Calculated properties

hexagonal La2O3 in P-3m1 by vdW-DF2 => formation energy -3.8 eV atom⁻¹; vs experimental value: formation enthalpy = -1794 kJ/mol (A-type)
niobium vanadium antimonide (NbVSb4) in #8 by r²SCAN (remark: With all its spins parallel, the crystal lies 1.0 meV per spin above this order in r2SCAN, which is far less than in the model. So its spins don't follow the model, and none of these values can be relied on) => Weiss temperature -129 K
silver cobalt indium fluoride (AgCoInF6) in #163 by r2SCAN+U => Weiss temperature -0.77 K
sodium copper telluride (NaCu3Te2) in #166, conduction electrons by HSE06 + SOC => S at carrier concentration 1e+18 cm⁻³ and T = 300 K -231 μV/K, S at carrier concentration 1e+19 cm⁻³ and T = 300 K -82 μV/K, S at carrier concentration 1e+20 cm⁻³ and T = 300 K -83 μV/K